r²SCAN with HSE06 band edges run on CaB4O7 (Pmn21, #31), interstitial oxygen (O_i) (remark: further charges may be stable) finished: zero-phonon energy for electron capture at a centre of charge 0 = 4.44 eV, classical CC-diagram barrier to nonradiative electron trapping by a defect of charge 0 = 0.01 eV
r²SCAN with HSE06 band edges run on AgIr(SO4)2 (C2/m, #12), nitrogen replacing oxygen (N_O), Wyckoff position 8j (0.02, 0.26, 0.29) finished: ZPL position for hole capture by a center of charge -1 = 1.83 eV, Franck-Condon shift d_FC for capture of a hole by a center of charge -1 = 0.63 eV, avg. phonon energy (h⁺ capture at q = -1) = 75 meV, classical NMP hole-capture barrier (initial charge state -1) = 0.58 eV, photoluminescence peak energy for radiative recombination of a valence-band hole with the defect in charge state -1 = 1.20 eV, photoluminescence linewidth at 300 K for recombination of a valence-band hole with the defect in charge state -1 = 0.54 eV